First-principles data

yttrium orthovanadate (I41/amd, No. 141) by DFT-LDA (remark: of the electrons alone, at long wavelengths) => refractive index n 2.08, birefringence magnitude 0.208; vs lab value: refractive index 1.98 (zircon type, at 589 nm, synthetic), size of the birefringence 0.2225 (single crystal, at 633 nm, 298 K)
body-centered tetragonal niobium dioxide (I41/a, No. 88) by GGA-PBE (remark: of the electrons alone, at long wavelengths) => refractive index n 3.58, birefringence magnitude 0.276